{"formula": "orthorhombic CrScOS2", "sg": "Pnma", "xc": "r2SCAN", "cell volume [Å³]": 310.2, "number of formula units Z": 4}
{"formula": "tetragonal Ni2HfSi2", "sg": "I4/mmm", "xc": "LDA", "conventional cell volume (Z = 2) [Å³]": 129.4}
{"formula": "Zr3Mo2Si3", "sg": "P63/mcm", "xc": "RPBE", "unit-cell volume (Z = 2) [Å³]": 278.3}
{"formula": "LiSrF3", "sg": "Pm-3m", "xc": "r²SCAN+rVV10", "conventional cell volume [Å³]": 54.65, "number of formula units Z": 1}
{"formula": "orthorhombic PdS2", "sg": "Pnnm", "xc": "r2SCAN", "unit-cell volume (6 atoms) [Å³]": 121.6}
{"formula": "Sr3Pd4In4", "sg": "Immm", "xc": "r2SCAN", "cell volume (22 atoms) [Å³]": 526.5, "volume per atom [Å³]": 23.93}
{"formula": "InAl5As3P3", "sg": "P3m1", "xc": "r2SCAN", "conventional cell volume [Å³]": 269.7, "number of formula units Z": 1}
{"formula": "Ta2Ru3Si2", "sg": "R3m", "xc": "r2SCAN", "volume of the unit cell (hexagonal axes) [Å³]": 321.3, "number of atoms in the cell": 21}